formula, symmetry, system, method, remark, result
KCuS, Cmcm, -, PET-MAD-S 1.6 (machine-learned potential), -, bulk modulus 44 GPa
ScPdPtCu, F-43m, -, r2SCAN meta-GGA, -, interband ε2 (3 eV) 12; interband ε2 (5 eV) 9.2
TiW3, Fm-3m, -, r2SCAN meta-GGA, -, "electrons per atom (filled shells, Ti 3d) 2.9; band centre from the Fermi level (filled shells, Ti 3d) -1.61 eV; electrons per atom (filled shells, W 5d) 5.0; band centre from the Fermi level (filled shells, W 5d) -2.33 eV"
LiMgVF6, P4_2nm, -, r2SCAN+U, -, nearest neighbours (V–F) 1.93 Å; nearest neighbours (Mg–F) 1.97 Å; nearest neighbours (Li–F) 2.00 Å
Sr3ScIn12, P4/mmm, -, r2SCAN meta-GGA, -, volume 26.7 Å³/atom
Sc4OsCl4, C2/c, at 300 K, r2SCAN meta-GGA, -, lattice thermal conductivity within one 100 nm grain (a) 1.3 W/(m K); lattice thermal conductivity within one 100 nm grain (b) 1.3 W/(m K); lattice thermal conductivity within one 100 nm grain (c) 3.7 W/(m K)
PtAg6Au5, Immm, -, r2SCAN meta-GGA, -, interband ε2 (0.5 eV) 45; interband ε2 (0.75 eV) 43; interband ε2 (1 eV) 24; interband ε2 (1.25 eV) 12; interband ε2 (1.5 eV) 8.5; interband ε2 (2 eV) 7.4
ZnCrP2O7, P-1, -, r2SCAN+U, -, "electrons per atom (filled shells, O 2p) 4.9; band centre from the valence band top (filled shells, O 2p) -5.26 eV"
Nb2CP (10-10), P6_3/mmc, "outermost layer P (out of Nb2P), subsurface 2 Nb (out of Nb2P) and 2 C", r2SCAN meta-GGA, -, tensile surface stress averaged over directions 1.5 N/m
In3GaN3Sb, P3m1, +1.5% uniaxial strain along [0001], r2SCAN+rVV10, -, "density of states within about 0.2 eV of the Fermi level 0.166 states/eV per atom; energy relative to the unstrained cell 0.617 meV/atom; uniaxial stress, positive in tension 0.924 GPa"
Ba3Ge2B6O16, P-1, -, HSE06 hybrid DFT, -, calculated band gap 6.34 eV
Sr10InRu4O20, I4/m, -, HSE06 hybrid DFT, -, calculated band gap 0.69 eV
Cu2Cr3SnS8, R-3m, -, r2SCAN meta-GGA, -, "electrons per atom (filled shells, Cu 3d) 9.6; band centre from the Fermi level (filled shells, Cu 3d) -1.96 eV; electrons per atom (filled shells, Cr 3d) 4.7; band centre from the Fermi level (filled shells, Cr 3d) -2.18 eV; electrons per atom (filled shells, Sn 5s) 1.2; band centre from the Fermi level (filled shells, Sn 5s) -8.14 eV"
Ra2ZnTeO6, Fm-3m, -, HSEsol, -, calculated band gap 2.55 eV
SrNiCr2O8, R-3, -, r2SCAN+U, -, effective density of valence states at 300 K 6.8e+20 per cm³; distance to the next valence band of its spin 0.03 eV; distance to the valence top of the other spin 0.39 eV
BiFeCr2O8, C2/m, -, r2SCAN+U, -, "electrons per atom (filled shells, Bi 6s) 1.0; band centre from the valence band top (filled shells, Bi 6s) -9.70 eV; electrons per atom (filled shells, Bi 6p) 1.0; band centre from the valence band top (filled shells, Bi 6p) -5.03 eV; electrons per atom (filled shells, Fe 3d) 5.6; band centre from the valence band top (filled shells, Fe 3d) -5.99 eV"
ZnGe(PO4)2, C2/m, -, r2SCAN meta-GGA, -, mean Bader charge (Zn) 1.46 e; mean Bader charge (Ge) 2.67 e; mean Bader charge (P) 3.89 e; mean Bader charge (O) -1.49 e
La12MgIn3 (114), P4/mmm, "outermost layer La12MgIn3, subsurface La12MgIn3", r2SCAN meta-GGA, -, surface energy 0.76 J/m2
Ca6AlCr3Si6O24, C2/c, -, r2SCAN+U, -, field gradient Vzz (Al) 0.88 ×10²¹ V/m²; field gradient's asymmetry (Al) 0.20; quadrupole coupling size (Al) 3.12 MHz; highest NQR line (Al) 0.928 MHz
CuP15 (001), P-1, "outermost layer P, subsurface 2 P, from the bulk band edges", HSE06 hybrid DFT, -, surface ionization energy 5.60 eV
CsRb2CdH5, I4/mcm, "Cr_Cd center, in equilibrium with the phases into which the crystal would decompose", r2SCAN with HSE06 band edges, -, formation energy with Fermi level in mid gap 1.26 eV
EuRuRhGe2, I-4m2, -, r2SCAN meta-GGA, -, mean interband ε2 from 800 to 2500 nm 24
Li5SiP3, Cc, -, r2SCAN meta-GGA, -, mean electron effective mass 1.40 m_e
La2Ru4Ge3P, P4mm, -, r2SCAN meta-GGA, -, shear modulus 74.0 GPa; Young's modulus 185 GPa; Poisson ratio 0.25; density 8.41 g/cm³; hydrostatic bulk modulus 120 GPa; universal anisotropy index 0.32
SrAgO2, P4/mmm, -, optPBE-vdW, -, volume 15.4 Å³/atom
Ag2Cr2TiSe6, P-31m, -, PBEsol+DMFT, -, largest lasting moment of a d shell in the paramagnet 3.256 μB; largest instantaneous moment of a d shell 3.464 μB
Cs3Sn2Cl7, I4/mmm, -, r2SCAN with spin–orbit coupling, -, r2SCAN gap with the coupling 1.18 eV
Ti4ZnInN2, P-6m2, -, r2SCAN meta-GGA, -, density of states within about 0.2 eV of the Fermi level 0.453 states/eV per atom
CuAlGeTe4, I-4, electron transport, r2SCAN with spin–orbit coupling, "The undoped crystal's own electrons and holes change the coefficient by 10 μV/K or more up to 10¹⁸ per cm³ at 300 K, up to 10¹⁹ at 600 K and up to 10²⁰ at 900 K, and the second set's often at heavier doping and lower temperature too. Those values, of which some even have their sign reversed, hang on the gap, and on giving electrons and holes the same relaxation time. r2SCAN usually makes a gap too narrow. HSE06 gives these bands a gap of 0.56 eV", Seebeck coefficient at 900 K (doping 1e+18 per cm³) 13 μV/K; Seebeck coefficient at 900 K (doping 1e+19 per cm³) -49 μV/K; Seebeck coefficient at 900 K (doping 1e+20 per cm³) -168 μV/K; Seebeck coefficient at 900 K (doping 1e+21 per cm³) -94 μV/K
YPdCuZn, R3m, -, r2SCAN meta-GGA, -, quadrupole coupling size (Zn) 21.1 MHz; highest NQR line (Zn) 6.32 MHz
InPO2S2, P1, on the lattice of GaPO2S2, WC, -, calculated smallest direct gap 2.512 eV
Er2Be2GeO7, P-42_1m, at 300 K, r2SCAN meta-GGA, -, cubic forces at classical thermal displacements percent of harmonic 15; four phonon percent of heat carrying phonons scattering 8; tunnelling percent of conductivity 11